Computed values

Co3Be2B in Cmmm, #65 by r2SCAN, harmonic -> vibrational entropy at 298 K by r2SCAN 99.6 J/(mol K), highest phonon at Γ without the LO shift by r2SCAN 570 cm⁻¹, most imaginary phonon (negative, or 0 if there is none) by r2SCAN 0 cm⁻¹, lowest optical phonon at Γ (negative if imaginary) by r2SCAN 160 cm⁻¹, mean phonon frequency by r2SCAN 367 cm⁻¹, zero-point energy by r2SCAN 68.3 meV per atom
Hf2ZnN in Cmcm, #63 by r2SCAN, harmonic -> vibrational entropy at 298 K by r2SCAN 120.0 J/(mol K), highest phonon at Γ without the LO shift by r2SCAN 562 cm⁻¹, most imaginary phonon (negative, or 0 if there is none) by r2SCAN 0 cm⁻¹, lowest optical phonon at Γ (negative if imaginary) by r2SCAN 80 cm⁻¹, mean phonon frequency by r2SCAN 231 cm⁻¹, zero-point energy by r2SCAN 43.0 meV per atom